Simulation summary

GaInTe₃ in Cc, hole transport; r2SCAN + SOC (remark: The undoped crystal's own electrons and holes change the coefficient by 10 μV/K or more up to 10¹⁸ per cm³ at 900 K, and the second set's often at heavier doping and lower temperature too. Those values hang on the gap, and on giving electrons and holes the same relaxation time. r2SCAN usually makes a gap too narrow. HSE06 gives these bands a gap of 1.18 eV); highest power factor normalised by the relaxation time at 300 K: 4.2 ×10¹⁰ W/(m K² s); highest power factor normalised by the relaxation time at 600 K: 14 ×10¹⁰ W/(m K² s); highest power factor normalised by the relaxation time at 900 K: 24 ×10¹⁰ W/(m K² s)